At the r2SCAN with spin-orbit coupling level, Sr4SiAs4 in I-42m shows a share of the conduction edge's spins on one axis in r2SCAN of 50 %, an overall share of the conduction edge's spins on one axis in r2SCAN of 50 % and a valley splitting of the valence edge in r2SCAN of 0.000 meV.
According to r2SCAN with spin-orbit coupling, InPb₂S₂I in R3m has a share of the conduction edge's spins on one axis in r2SCAN of 100 % and a valley splitting of the valence edge in r2SCAN of 0.000 meV.
At the r2SCAN with spin-orbit coupling level, InPb₃S₃Br in P3m1 shows a share of the conduction edge's spins on one axis in r2SCAN of 50 % and a valley splitting of the valence edge in r2SCAN of 0.000 meV.
At the r2SCAN with spin-orbit coupling level, wurtzite indium arsenide shows a share of the conduction edge's spins on one axis in r2SCAN of 50 %, a spin splitting at the conduction edge in r2SCAN of 7 meV, a spin splitting at the valence edge in r2SCAN of 0.000 meV, a Rashba coefficient of the conduction edge in r2SCAN of 1.62 eV Å and a Rashba coefficient of the valence edge in r2SCAN of 0.33 eV Å.
According to r2SCAN with spin-orbit coupling, HgCuTlI₄ in I4̄ has a share of the conduction edge's spins on one axis in r2SCAN of 50 %, a spin splitting at the conduction edge in r2SCAN of 6 meV, a share of the valence edge's spins on one axis in r2SCAN of 50 %, a spin splitting at the valence edge in r2SCAN of 55 meV and a split-off energy of the valence edge in r2SCAN of 0.250 eV.
According to r2SCAN with spin-orbit coupling, PbCs₄Se₃ in Amm2 has a share of the conduction edge's spins on one axis in r2SCAN of 82 % and a valley splitting of the valence edge in r2SCAN of 0.000 meV.
According to r2SCAN with spin-orbit coupling, Cs₂Te₃ in Cmc2₁ has a share of the conduction edge's spins on one axis in r2SCAN of 95 %, a spin splitting at the conduction edge in r2SCAN of 1 meV, a spin splitting at the valence edge in r2SCAN of 37 meV, a Rashba coefficient of the conduction edge in r2SCAN of 0.11 eV Å and a valley splitting of the valence edge in r2SCAN of 37 meV.
At the r2SCAN with spin-orbit coupling level, AcLi₂SbS₄ in C2 shows a share of the conduction edge's spins on one axis in r2SCAN of 100 %, a spin splitting at the conduction edge in r2SCAN of 60 meV, a share of the valence edge's spins on one axis in r2SCAN of 81 %, a spin splitting at the valence edge in r2SCAN of 10 meV and a linear coefficient of the conduction edge's spin splitting in r2SCAN of 0.98 eV Å.